First-principles data

Within hybrid DFT (HSE06), monoclinic Cs₂ZnSnTe₄ (C2/c) is found to have a calculated band gap of 1.33 eV.
Within r2SCAN+U, rhombohedral TlNiP₃O₉ (R3) is found to have a sizes of spin moments (with spin-orbit coupling, Ni) of 1.75 μB and a net spin moment (with spin-orbit coupling) of 2.00 μB per formula unit.